| Formula | Symmetry | Theory | Result |
|---|---|---|---|
| Mg₂OS | I-42d, no. 122 | HISS | cell volume V (16 atoms) 259.4 Å³ |
| MgLi2SiS4 | I-42m | DFT (LDA) | volume of the conventional unit cell (16 atoms) 306.2 Å³ |
| Br₅I₃Pb₄ | P3m1, no. 156 | r2SCAN+rVV10 | unit cell volume 452.5 Å³; number of formula units Z 1 |
| Ag₃AuO₁₀Ru₂ | Pmm2, no. 25 | rev-vdW-DF2 | volume of the unit cell 241.2 Å³; number of atoms in the cell 16 |
| Ga₉Ni₇ | P-3m1, no. 164 | DFT-r2SCAN | unit cell volume 207.7 Å³; number of atoms in the cell 16 |
| Al₂Sc₃Zn | P4/mmm, no. 123 | DFT-PBEsol | unit-cell volume (Z = 1) 111.1 Å³; volume per atom 18.51 Å³ |
| AlInSn | F-43m, no. 216 | DFT-r2SCAN | unit cell volume 310.9 Å³; number of atoms in the cell 12 |
| CuSn₂Zr | P4/nmm, no. 129 | DFT-PBEsol | unit cell volume 156.3 Å³; number of formula units Z 2 |
| CdS₂Zn | R-3m, no. 166 | SevenNet-0 (machine-learned potential) | conventional cell volume (hexagonal axes) 224.7 Å³; number of atoms in the cell 12 |
| Bi₂NbO₈Ta | Pm, no. 6 | DFT-PBE | volume of the conventional unit cell 177.0 Å³; number of formula units Z 1 |
| HgMg₂S₆Zn₃ | P3m1, no. 156 | DFT-r2SCAN | cell volume V (Z = 1) 259.2 Å³; volume per atom 21.60 Å³ |
| Sc4In2GaAlN8 | Cm | WC | cell volume 354.9 Å³; number of formula units Z 2 |
| Ni5Si | C2/m | DFT-r2SCAN | cell volume 125.3 Å³; number of atoms in the cell 12 |
| AgAsSe₂ | R-3m, no. 166 | PET-MAD-S 1.6 (machine-learned potential) | volume of the conventional unit cell (hexagonal axes, Z = 3) 258.5 Å³ |
| NbSi₆Ta₂ | C222, no. 21 | PET-OMat-S (machine-learned potential) | cell volume V 265.1 Å³; number of atoms in the cell 18 |
| AlCr₃Se₈Zn₂ | R-3m, no. 166 | DFT-r2SCAN | unit-cell volume (hexagonal axes, Z = 3) 880.3 Å³; volume per atom 20.96 Å³ |
| Al₄CaGe₄MgZn₄ | P-3m1, no. 164 | DFT-r2SCAN | unit cell volume 276.1 Å³; number of atoms in the cell 14 |
| Cr₄NbW | Pmma, no. 51 | PET-OMat-S (machine-learned potential) | unit cell volume (12 atoms) 162.5 Å³ |
| Nb₂O₁₂PbSr₄Ti | P4/mmm, no. 123 | MACE-MPA-0 (machine-learned potential) | conventional cell volume (Z = 1) 290.6 Å³ |
| AlBr₆In | R3, no. 146 | r2SCAN+rVV10 | unit cell volume (hexagonal axes, 24 atoms) 692.9 Å³ |
| GaIn₃Sb₄ | P-43m, no. 215 | DFT-PBEsol | unit-cell volume (8 atoms) 264.7 Å³ |
| SnGe4Si | P3m1 | DFT-r2SCAN | cell volume 145.4 Å³; number of atoms in the cell 6; volume per atom 24.24 Å³ |
| N₂SiW | P3m1, no. 156 | r2SCAN+SOC | volume of the unit cell (4 atoms) 41.54 Å³; volume per atom 10.38 Å³ |
| AuO₄Pb₂Rb | P4mm, no. 99 | DFT-HSE06 | volume of the conventional unit cell (8 atoms) 220.2 Å³; volume per atom 27.53 Å³ |